{"compound": "Mo3Ag", "space_group": "Pm-3m", "method": "PET-OMat-S (machine-learned potential)", "unit cell volume [Å³]": 63.61, "number of atoms in the cell": 4}
{"compound": "Ta2Al3Ti2", "space_group": "R-3m", "method": "AM05", "unit cell volume (hexagonal axes) [Å³]": 339.3, "number of formula units Z": 3}
{"compound": "Hf2Al", "space_group": "P6_3/mmc", "method": "r2SCAN", "unit cell volume (Z = 2) [Å³]": 118.3}
{"compound": "CoIrGeSi3", "space_group": "R3m", "method": "MACE-MPA-0 (machine-learned potential)", "unit cell volume (hexagonal axes) [Å³]": 266.2, "number of atoms in the cell": 18, "volume per atom [Å³]": 14.79}